First-principles data

With DFT (LDA), we obtain for SnSi3 (P3m1) a unit-cell volume (4 atoms) of 90.25 Å³. With DFT (r2SCAN), we obtain for Al$_4$Co$_3$ (R-3m) a unit cell volume (hexagonal axes, 21 atoms) of 266.2 Å³. Calculations on AlAuBrI$_3$ (P1) with rVV10 yield a unit cell volume of 220.7 Å³, a number of formula units Z of 1 and a volume per atom of 36.79 Å³. Calculations on Hf$_4$AgCa$_{23}$O$_{32}$ (P2/m) with DFT (r2SCAN) yield a cell volume of 863.4 Å³ and a number of formula units Z of 1. Calculations on MoW$_7$ (Pm-3) with DFT-PBE yield a cell volume of 130.9 Å³ and a number of formula units Z of 1. Calculations on β-CuCNS (P6$_3$mc) with DFT (r2SCAN) yield a volume of the conventional unit cell of 135.5 Å³ and a number of atoms in the cell of 8. With DFT-PBEsol, we obtain for Ti2MnCo6As6 (R-3) a unit cell volume (hexagonal axes, 45 atoms) of 636.3 Å³ and a volume per atom of 14.14 Å³. Calculations on Hg$_2$GeTe$_4$ (I-42m) with r²SCAN+rVV10 yield a unit cell volume (14 atoms) of 477.1 Å³. With PET-MAD-S 1.6 (machine-learned potential), we obtain for Nb$_2$TaHfN$_4$ (P-6m2) a conventional cell volume (Z = 1) of 86.72 Å³. With DFT (r2SCAN), we obtain for AlWGe (Fdd2) a cell volume V of 357.8 Å³ and a number of atoms in the cell of 24. With PET-MAD-S 1.6 (machine-learned potential), we obtain for NbTl$_2$NaSe$_4$ (I-42m) a conventional cell volume (Z = 2) of 474.8 Å³. With DFT (r2SCAN), we obtain for AgScBa$_2$O$_4$ (P4/mmm) a unit-cell volume (Z = 1) of 142.9 Å³. Calculations on AlGa$_2$Ni$_2$Tm (P6/mmm) with DFT-PBE yield a unit cell volume of 280.6 Å³ and a number of atoms in the cell of 18. Calculations on MoVN$_2$ (P4/mmm) with DFT (LDA) yield a unit-cell volume (4 atoms) of 36.22 Å³. With DFT-PBEsol, we obtain for Sn$_3$V$_2$Te$_{10}$ (C2/m) a conventional cell volume of 845.4 Å³ and a number of formula units Z of 2. Calculations on KC$_6$O$_3$NH$_4$ (P2$_1$/c) with HSE06+D3 yield a cell volume V (60 atoms) of 620.4 Å³. With r²SCAN+rVV10, we obtain for ZrPb$_3$O$_5$ (P-1) a unit cell volume of 628.6 Å³ and a number of atoms in the cell of 36. Calculations on Au$_3$Pt (Pmmm) with DFT (r2SCAN) yield a unit cell volume of 67.61 Å³ and a number of atoms in the cell of 4. Calculations on Li3Pt3As2 (I213) with DFT (r2SCAN) yield a cell volume V (Z = 4) of 749.1 Å³ and a volume per atom of 23.41 Å³. Calculations on AuPdSc$_2$ (P4/mmm) with DFT-PBEsol yield a volume of the unit cell of 72.69 Å³ and a number of atoms in the cell of 4. Calculations on RbBrCl$_2$ (P6$_3$/mmc) with PET-MAD-S 1.6 (machine-learned potential) yield a unit-cell volume of 361.0 Å³, a number of formula units Z of 2 and a volume per atom of 45.12 Å³. Calculations on CuMnIn2Se4 (I-42m) with r²SCAN+rVV10 yield a cell volume V (16 atoms) of 418.1 Å³ and a volume per atom of 26.13 Å³. With DFT-PBE, we obtain for CaSrS$_2$ (R-3m) a cell volume (hexagonal axes) of 305.9 Å³ and a number of formula units Z of 3. Calculations on GaZr$_3$Se (Cmcm) with optPBE-vdW yield a volume of the unit cell of 430.6 Å³ and a number of atoms in the cell of 20.